Crystal  Space group  Functional  Result
Mn2RuGa3  P4/mmm  r²SCAN  cell volume (Z = 1) 85.17 Å³
K3InCl6  R-3  HSE  cell volume (hexagonal axes) 949.9 Å³; number of formula units Z 3
KBa8Cu8P8  P2/m  r2SCAN+rVV10  cell volume 1230 Å³; number of atoms in the cell 50; volume per atom 24.61 Å³
PbSn4S5  R-3m  GGA-PBEsol  cell volume (hexagonal axes) 721.8 Å³; number of atoms in the cell 30